Simulation summary

Compound  Space group  Method  Unit cell volume [Å³]  Number of formula units Z
monoclinic V2MoO5  C2/c  r2SCAN+U  340.2  4